formula & symmetry & theory & remark & result \\
\hline
chromium niobium oxide CrNbO$_{4}$ & Cmcm, orthorhombic & PET-OMat-S+D3(BJ) (machine-learned potential) & not the ground state & unit-cell volume (24 atoms) 309.2 Å³; volume per atom 12.88 Å³ \\
tantalum beryllium boride TaBeB$_{4}$ & Cmmm, orthorhombic & DFT (r2SCAN) & - & unit-cell volume (24 atoms) 193.4 Å³; volume per atom 8.060 Å³ \\
Al3 In1 P2 Sb2 & P-4m2, tetragonal & AM05 & - & unit-cell volume 207.9 Å³; number of formula units Z 1 \\
Nd4C3O4 & P-1 & DFT (r2SCAN) & - & unit-cell volume (11 atoms) 181.3 Å³ \\
Cd1 Ge2 Si1 Te5 & P3m1, trigonal & DFT (LDA) & - & unit-cell volume 232.2 Å³; number of formula units Z 1 \\
Ge9 Si1 & I-4m2, tetragonal & DFT (r2SCAN) & - & unit-cell volume 450.4 Å³; number of formula units Z 2 \\
Hf-Co-Zn compound Hf$_{2}$Co$_{2}$Zn & Immm, orthorhombic & DFT (PBEsol) & - & unit-cell volume (10 atoms) 149.7 Å³ \\
Br2 Fr5 I3 & C2/m, monoclinic & hybrid DFT (HSE06) & - & unit-cell volume 1175 Å³; number of formula units Z 2; volume per atom 58.75 Å³ \\
Fe2 O9 Se3 & P6$_{3}$/m, hexagonal & DFT (PBEsol) & - & unit-cell volume 397.6 Å³; number of atoms in the cell 28 \\
As1 Cd1 Sb1 Sr1 & Pnma, orthorhombic & DFT (r2SCAN) & - & unit-cell volume (16 atoms) 441.1 Å³; volume per atom 27.57 Å³ \\
Ni-Au-Zn compound Ni$_{2}$AuZn$_{3}$ & P4/mmm, tetragonal & DFT (PBEsol) & - & unit-cell volume 76.85 Å³; number of atoms in the cell 6 \\
Pt2NiSi2 & P3m1 & DFT (PBEsol) & - & unit-cell volume (Z = 2) 153.5 Å³ \\
C2 N2 Te2 & P2$_{1}$2$_{1}$2$_{1}$, orthorhombic & HSE06+D3 & - & unit-cell volume 600.2 Å³; number of formula units Z 4 \\
strontium bismuth oxide Sr$_{4}$Bi$_{2}$O & I4mm, tetragonal & r2SCAN0 & - & unit-cell volume 440.3 Å³; number of atoms in the cell 14 \\
L12 AuAg3 & Pm-3m & EAM (force field) & - & unit-cell volume 67.25 Å³; number of atoms in the cell 4 \\
La2CuIn & Fm-3m & DFT (r2SCAN) & - & unit-cell volume 454.4 Å³; number of atoms in the cell 16; volume per atom 28.40 Å³ \\